Computed values

| formula | space group | functional | remark | result |
|---|---|---|---|---|
| Ag3Mg2SbO6 | P3112 | r²SCAN | signs depend on the cell's orientation | lattice contribution to the linear electro-optic coefficient r22 0.00 pm/V; lattice contribution to the linear electro-optic coefficient r41 0.00 pm/V |
| CdBeS₂ | No. 122 | r²SCAN | signs depend on the cell's orientation | lattice contribution to the linear electro-optic coefficient r63 -0.92 pm/V; lattice contribution to the linear electro-optic coefficient r41 -0.15 pm/V |
| B₂SeS₂ | No. 109 | r²SCAN | signs depend on the cell's orientation | lattice contribution to the linear electro-optic coefficient r13 -0.28 pm/V; lattice contribution to the linear electro-optic coefficient r51 -0.19 pm/V; lattice contribution to the linear electro-optic coefficient r33 0.14 pm/V |
| AsTeSe₂ | No. 1 | r2SCAN and r2SCAN+rVV10 | signs depend on the cell's orientation | lattice contribution to the linear electro-optic coefficient r11 -2.46 pm/V; lattice contribution to the linear electro-optic coefficient r12 -3.80 pm/V; lattice contribution to the linear electro-optic coefficient r62 -0.40 pm/V; lattice contribution to the linear electro-optic coefficient r53 -3.31 pm/V; lattice contribution to the linear electro-optic coefficient r21 -0.12 pm/V; lattice contribution to the linear electro-optic coefficient r52 -1.60 pm/V |